Simulation summary

[r2SCAN+rVV10 with HSE06 band edges] P-4m2 Ga2AsP(100) [zincblende (110)] on Cmcm BaPdS2(010), fit 2: valence-band edge of Ga2AsP above that of BaPdS2 = 0.943 eV, conduction-band edge of Ga2AsP above that of BaPdS2 = 1.50 eV
[r2SCAN+rVV10] cubic LaRh2(100) on a tetragonal Zn3P2(001) substrate: smallest cross-interface atomic separation = 2.20 Å, interface dipole barrier = -0.17 eV
[r2SCAN+rVV10 with HSE06 band edges] trigonal SrMg2N2(10-11)/hexagonal MoSe2(0001) heterojunction, fit 2: valence-band edge of SrMg2N2 above that of MoSe2 = 0.453 eV, conduction-band edge of SrMg2N2 above that of MoSe2 = 2.00 eV
[r2SCAN+rVV10] AuCN [P6mm], at 300 K: lattice component of thermal conductivity (κl) = 19 W/(m·K), κL (isotopically pure) = 19 W/(m·K), lattice thermal conductivity at a grain size of 100 nm = 14 W/(m·K), lattice thermal diffusivity αL = 10 mm²/s, constant-volume heat capacity = 1.91 MJ/(m³ K), heat-capacity-weighted anharmonic phonon linewidth as a percentage of frequency = 3.4
[PET-OMat-S (machine-learned potential)] Hf2Ni4ZnGa [P-3m1]: second-order elastic constant C44 = 57.60 GPa, VRH Poisson's ratio = 0.327, polycrystalline longitudinal elastic wave velocity vl = 4.788 km/s, polycrystalline transverse sound velocity = 2.428 km/s, elastic Debye temperature θD = 333.3 K
[r2SCAN] Cu2HgGeTe2S2 [Fmm2], (111) surface plane, outermost layer half a layer of Hg, subsurface S and, on the other side, outermost layer half a layer of Hg, subsurface Te: mean specific surface energy = 0.29 J m-2, average of the principal surface stresses (mean of both faces, tension positive) = -0.1 N/m
[PBEsol] Ru5Ge [P2/m], uniaxial strain ε = +1% along [010] (remark: doubtful: it relaxed to a cell whose proportions differ from the given one's by over 8%): lowest zone-center optical phonon frequency (negative if imaginary) = 60.71 cm^-1
[r2SCAN with HSE06 band edges] LuBiO3 [C2/c], Bi vacancy, in the growth that favours it most (remark: further charges may be stable): defect formation energy at the valence band maximum (q = +1) = 3.33 eV, defect formation energy at the valence band maximum (q = 0) = 4.38 eV, defect formation energy at the valence band maximum (q = -1) = 5.40 eV, defect formation energy at the valence band maximum (q = -2) = 6.53 eV, defect formation energy at the valence band maximum (q = -3) = 7.77 eV
[r2SCAN+U and HSE06] CrVAsO6 [P4_2nm]: optical dielectric constant = 5.60, ionic contribution to the dielectric constant = 15.0, optical refractive index = 2.37, Δn = 0.153, reflectance in the transparent region below the gap = 0.165, electronic dipole polarizability = 12.4 Å³ per formula unit
[r2SCAN] Y3Ir2Ge2 [Pbcm]: mean Y Bader volume = 16.1 Å3, mean Ir Bader volume = 26.7 Å3, mean Ge Bader volume = 22.5 Å3
[r2SCAN] Ti4VAl3 [I4/mmm]: Voigt–Reuss–Hill shear modulus = 55.45 GPa, Young's modulus (Voigt–Reuss–Hill average) = 145.6 GPa, second-order elastic constant C11 = 239.5 GPa, second-order elastic constant C12 = 32.10 GPa, second-order elastic constant C13 = 119.4 GPa, second-order elastic constant C33 = 146.9 GPa
[r2SCAN] Ni3AuO [Pm-3m]: Fermi-level density of states g(EF) in the presence of SOC = 0.59 per eV per atom
[r2SCAN] Zr2V3W [R-3m]: B0 = 138 GPa
[HSE06] Au13Ag3 [Amm2], Cu on the Ag site (next to 2 Ag and 10 Au), 1 out of 6 (remark: doubtful): average DOS within approximately ±0.4 eV of the Fermi level = 0.225 states/eV per atom
[r2SCAN] AgSnSe2 (silver tin diselenide) [R-3m]: EFG Vzz (Ag) = 0.43 ×10²¹ V/m², asymmetry parameter of the electric field gradient at Ag = 0.00, EFG Vzz (Sn) = 0.52 ×10²¹ V/m², asymmetry parameter of the electric field gradient at Sn = 0.00, EFG Vzz (Se) = 0.27 ×10²¹ V/m², asymmetry parameter of the electric field gradient at Se = 0.00
[r2SCAN] Cu6Zn2Al [C2/m]: C44 = 75.7 GPa, C55 = 37.3 GPa, C66 = 87.1 GPa, C15 = 45.2 GPa, C25 = -6.6 GPa, C35 = -36.1 GPa
[r2SCAN with the coupling to phonons] TaPt3 [Pmmn]: Sommerfeld constant γ from r2SCAN = 6.64 mJ/(mol K²)
[r2SCAN + spin-orbit coupling] C10H8CdN6Se2 [P21/c]: r2SCAN gap with SOC = 2.76 eV
[LDA] NbIr [P4/mmm]: elastic Debye temperature θD = 370.9 K
[r2SCAN+rVV10] Ba3NSe [C2/c]: number of electrons outside the atoms per formula unit = 0.22
[HSE06] ScGaO3 [C2/m]: theoretical smallest valence-to-conduction band separation at the same k-point = 5.33 eV
[r2SCAN+rVV10] C11H23N3OS2 [P-1]: EFG Vzz (O) = -16.7 ×10²¹ V/m², asymmetry parameter of the electric field gradient at O = 0.92, modulus of the oxygen nuclear quadrupole coupling e²Qq/h = 10.3 MHz, highest pure quadrupole resonance frequency of oxygen = 2.77 MHz
[r2SCAN + spin-orbit coupling] Cu2AsBr5 [P1]: VB spin splitting = 20 meV, k-linear spin-splitting coefficient of the valence band = 0.10 eV Å, conduction-band spin splitting = 13 meV, conduction band spin splitting parameter αc = 0.09 eV Å
[r2SCAN+rVV10] BaSrMnS3 [Pnma]: vibrational free energy at 50 K = 31 meV atom⁻¹, vibrational free energy at 100 K = 27 meV atom⁻¹, vibrational free energy at 200 K = 8 meV atom⁻¹, vibrational free energy at 298 K = -22 meV atom⁻¹, vibrational free energy at 600 K = -157 meV atom⁻¹, vibrational free energy at 1000 K = -395 meV atom⁻¹